DFT results

* Fe₂Pd (Fd3̄m, #227): r2SCAN orbital-resolved DOS at E_F for Fe 3d (eV⁻¹ per Fe atom) 0.48, orbital-resolved DOS at E_F for Pd 4d (eV⁻¹ per Pd atom) 0.21
* MgZr₂Au (P4mm, #99), at the lattice parameters of MgZr₂Rh: r2SCAN ρλ figure of merit for basal-plane transport 18.64 10⁻¹⁶ Ω m², (ρλ)_c 22.16 10⁻¹⁶ Ω m²
* Gd2NBr3 (P-1): r2SCAN+rVV10 elastic tensor component C11 60.0 GPa, elastic tensor component C12 15.2 GPa, elastic tensor component C13 32.3 GPa, elastic tensor component C22 58.3 GPa, elastic tensor component C23 30.0 GPa, elastic tensor component C33 67.5 GPa
* GaNb₃O₉ (Pmc2₁, #26), n-type conduction: HSE06 with spin–orbit coupling peak thermoelectric power factor per relaxation time at 300 K 12 ×10¹⁰ W/(m K² s), peak thermoelectric power factor per relaxation time at 600 K 25 ×10¹⁰ W/(m K² s), peak thermoelectric power factor per relaxation time at 900 K 33 ×10¹⁰ W/(m K² s)
* α-Sr2V2O7 (P-1), at 300 K: r2SCAN 50% thermal conductivity accumulation frequency 48 cm-1, 90% thermal conductivity accumulation frequency 157 cm-1
* CsRb₃Cr₂O₈ (P3̄m1, #164): r2SCAN electron effective mass for density of states calculations 8.7 m0, effective conduction band density of states (300 K) 6.5e+20 cm^-3, energy distance from the lowest conduction band to the next 0.04 eV, hole effective mass 8.0 m0, hole DOS effective mass 10 m0, effective density of states at the valence band edge at 300 K 8.4e+20 cm^-3
* Zr₃TiSb₄ (P3̄m1, #164): HSE06 calculated energy band gap 0.00 eV
* YVO₄ (yttrium orthovanadate) (Cmcm, #63), Zr atom occupying an Y lattice site: r2SCAN with HSE06 band edges (remark: further charges may be stable) no-phonon line energy for hole trapping by the defect in charge state 0 3.73 eV, reorganisation energy λ for hole capture by a centre of charge 0 1.04 eV, ⟨ħω⟩ (h⁺ capture, initial q = 0) 91 meV, lower limit on the Huang–Rhys factor for hole capture by a center of charge 0 11.5, classical NMP hole-capture barrier (initial charge state 0) 1.73 eV, peak emission energy E_em for hole capture at charge 0 (if radiative) 2.69 eV
* Pr2ZrO2 (I4/mmm): MACE-MPA-0 (machine-learned potential) heat of formation -1.83 eV atom⁻¹
* NH₄NiWSe₄ (P1, #1): r2SCAN+rVV10 hole band mass in a direction inclined at 20° to [001] 1.3 m0, hole mass 20° off [111̄] 1.7 m0, hole mass 23° off [11̄1̄] 8.2 m0
* spinel zinc gallate: vdW-DF-cx volume 10.5 A^3/atom
* LaMoO₄ (P4/nbm, #125): r2SCAN+U energy above the convex hull 38 meV/atom, density ρ 5.91 g/cm³
* cubic zirconium tungstate (P2₁3, #198), Zn interstitial: r2SCAN, against HSE06's band edges deepest defect transition level, from the nearer of the VBM and CBM 1.39 eV
* orthorhombic CdP₂(010)/tetragonal ZnP₂(001): r2SCAN+rVV10 ideal work of separation (W_sep) 0.74 J/m^2, minimum atom–atom distance between film and substrate 2.36 Å, interface dipole -0.05 eV
* KSm(SO₄)₂ (P1̄, #2): HSE06 (remark: 4f levels left out) calculated energy band gap 7.50 eV
* C₁₂H₂₄CoN₁₈O₁₀ (P1̄, #2): r2SCAN+rVV10 μ_0M 0.056 T
* CsPbDyI₆ (P312, #149): r2SCAN+rVV10 effective mass of electrons 3.10 m0
* Ba₂ZnSe₂F₂ (P4̄m2, #115): r2SCAN (remark: signs depend on the cell's orientation) 13 component of the linear electro-optic tensor r -1.75 pm/V, 51 component of the linear electro-optic tensor r -0.70 pm/V
* Mn₂RuSn (I4̄m2, #119): r2SCAN size of the spin moment per manganese atom with spin-orbit interaction included 3.79 Bohr magnetons
* IrB (iridium monoboride) (Cmcm, #63): r2SCAN interband contribution to ε_2 at 0.5 eV 6.9, interband contribution to ε_2 at 0.75 eV 6.6, interband contribution to ε_2 at 1 eV 6.7, interband contribution to ε_2 at 1.25 eV 7.0, interband contribution to ε_2 at 1.5 eV 11, interband contribution to ε_2 at 2 eV 17
* BI₃ (boron iodide) (P6₃/m, #176): TASK (remark: doubtful) harmonic mean of the directional hole effective masses 2.647 m0
* FrAmCl₆ (R3̄m, #166): r2SCAN+rVV10 shifted to the HSE06 gap n_o(589 nm) 2.46, index of refraction along c at a wavelength of 589 nm 2.72
* RhSbP (P2₁/c, #14), Se atom occupying a P lattice site, at the chemical potential limit most favorable to the defect: r2SCAN with HSE06 band edges (remark: further charges may be stable) defect formation energy ΔH_D,q (q = +1, E_F = E_V) 0.09 eV, defect formation energy ΔH_D,q (q = 0, E_F = E_V) 0.69 eV
* CaZrSb₂ (R3m, #160): r2SCAN+rVV10 resistivity–mean free path product along the worst axis 44.3 ×10⁻¹⁶ Ω m²